Computed values

| compound | symmetry | experiment | theory | heat capacity at constant pressure at 300 K by r2SCAN [J/(mol K)] |
|---|---|---|---|---|
| As₆CrFe₂ | P2/m, monoclinic | - | r2SCAN, quasi-harmonic to first order, at constant pressure, with the electrons' part, if any | 210.6 |
| As₂CaMn₂ | P3̄m1, trigonal | - | r2SCAN, quasi-harmonic to first order, at constant pressure, with the electrons' part, if any | 119.5 |
| InVO4 | Cmcm | - | r2SCAN, quasi-harmonic to first order, at constant pressure, with the electrons' part, if any | 110.4 |
| Co₂Fe | P4/mmm, tetragonal | - | r2SCAN, quasi-harmonic to first order, at constant pressure, with the electrons' part, if any | 70.2 |
| orthorhombic perovskite BiInO₃ | Pna2₁, orthorhombic | - | r2SCAN, quasi-harmonic to first order, at constant pressure, with the electrons' part, if any | 106.0 |
| AlO₄Sb | I4₁md, tetragonal | - | r2SCAN, quasi-harmonic to first order, at constant pressure, with the electrons' part, if any | 102.6 |
| N₂Sr | I4/mmm, tetragonal | - | r2SCAN, quasi-harmonic to first order, at constant pressure, with the electrons' part, if any | 62.4 |
| CoNb | Pm3̄m, cubic | - | r2SCAN, quasi-harmonic to first order, at constant pressure, with the electrons' part, if any | 47.6 |
| α-Al2O3 | R-3c | heat capacity 77.9 J/(mol K) (sapphire, 298 K) | r2SCAN, quasi-harmonic to first order, at constant pressure, with the electrons' part, if any | 80.0 |
| B₆RuY₂ | Pbam, orthorhombic | - | r2SCAN, quasi-harmonic to first order, at constant pressure, with the electrons' part, if any | 151.2 |
| CdO₆Sb₂ | P3̄1m, trigonal | - | r2SCAN, quasi-harmonic to first order, at constant pressure, with the electrons' part, if any | 167.4 |
| CaO₈Ta₂Th | C2, monoclinic | - | r2SCAN, quasi-harmonic to first order, at constant pressure, with the electrons' part, if any | 234 |
| GeO₆Si₂ | C2, monoclinic | - | r2SCAN, quasi-harmonic to first order, at constant pressure, with the electrons' part, if any | 141.3 |
| double perovskite Ca₃O₆Te | - | - | r2SCAN, quasi-harmonic to first order, at constant pressure, with the electrons' part, if any | 197 |
| O₄VY | I4₁/amd, tetragonal | heat capacity 104 J/(mol K) (single crystal, 300 K) | r2SCAN, quasi-harmonic to first order, at constant pressure, with the electrons' part, if any | 111.0 |
| FHfN | P2₁/c, monoclinic | - | r2SCAN, quasi-harmonic to first order, at constant pressure, with the electrons' part, if any | 59.4 |
| AlGeSc | Cmcm, orthorhombic | - | r2SCAN, quasi-harmonic to first order, at constant pressure, with the electrons' part, if any | 70.8 |
| C15 Ni₂Sc | - | - | r2SCAN, quasi-harmonic to first order, at constant pressure, with the electrons' part, if any | 72.0 |
| La₂N₉ReSrW₂ | P3c1, trigonal | - | r2SCAN, quasi-harmonic to first order, at constant pressure, with the electrons' part, if any | 288 |
| Cs2NaErF6 | Fm-3m | - | r2SCAN, quasi-harmonic to first order, at constant pressure, with the electrons' part, if any | 239 |
| LuOs₂Si₂ | I4/mmm, tetragonal | - | r2SCAN, quasi-harmonic to first order, at constant pressure, with the electrons' part, if any | 113.0 |
| HfN₄O₄Sc₇ | P4/mmm, tetragonal | - | r2SCAN, quasi-harmonic to first order, at constant pressure, with the electrons' part, if any | 323 |
| Al₂As₃In | Cc, monoclinic | - | r2SCAN+rVV10, quasi-harmonic to first order, at constant pressure, with the electrons' part, if any | 135.6 |
| Cu₂Lu₂O₅ | Pna2₁, orthorhombic | - | r2SCAN, quasi-harmonic to first order, at constant pressure, with the electrons' part, if any | 182.7 |
| CuGa₈Sc₂ | P4/mmm, tetragonal | - | r2SCAN, quasi-harmonic to first order, at constant pressure, with the electrons' part, if any | 273 |
| O₃SrZn₂ | Cmc2₁, orthorhombic | - | r2SCAN, quasi-harmonic to first order, at constant pressure, with the electrons' part, if any | 125.4 |
| LaNiAsO6 | P-6c2 | - | r2SCAN, quasi-harmonic to first order, at constant pressure, with the electrons' part, if any | 161.1 |
| HfNaO₄Sc | Pmc2₁, orthorhombic | - | r2SCAN, quasi-harmonic to first order, at constant pressure, with the electrons' part, if any | 140.0 |
| O₇Pt₂Sc₂ | Fd3̄m, cubic | - | r2SCAN, quasi-harmonic to first order, at constant pressure, with the electrons' part, if any | 204 |
| C₂RhU₂ | I4/mmm, tetragonal | - | r2SCAN, quasi-harmonic to first order, at constant pressure, with the electrons' part, if any | 112.5 |
| antiperovskite CMgNi₃ | - | - | r2SCAN, quasi-harmonic to first order, at constant pressure, with the electrons' part, if any | 109.5 |
| La₂MnPd₉ | P4/mmm, tetragonal | - | r2SCAN, quasi-harmonic to first order, at constant pressure, with the electrons' part, if any | 305 |